{"formula": "NaCa3Dy2Ru6Si6", "sg": "P4mm", "xc": "r²SCAN", "unit cell volume [Å³]": 361.1, "number of atoms in the cell": 18, "volume per atom [Å³]": 20.06}
{"formula": "Cr₂Rb₂O₇", "sg": "C2/c", "xc": "LDA", "unit cell volume [Å³]": 706.6, "number of formula units Z": 4, "volume per atom [Å³]": 16.06}
{"formula": "HgSnSeTe", "sg": "P6̄m2", "xc": "rVV10", "unit cell volume [Å³]": 298.3, "number of atoms in the cell": 8}
{"formula": "TaMoSi", "sg": "Pnma", "xc": "PET-MAD-S 1.6 (machine-learned potential)", "volume of the unit cell (12 atoms) [Å³]": 184.5}